formula & space group & theory & conventional cell volume [Å³] & number of formula units Z \\
\hline
La$_{5}$Sn & No. 65 & DFT-r2SCAN & 409.4 & 2 \\